Calculated properties

trigonal SrCa₂Bi₂ (space group P-3m1, trigonal) | HSE06 | calculated minimum direct energy gap 1.40 eV